Computed values

r2SCAN run on BiRh2O5 in Pnma finished: calculated electronic band gap Eg with SOC included = 0.00 eV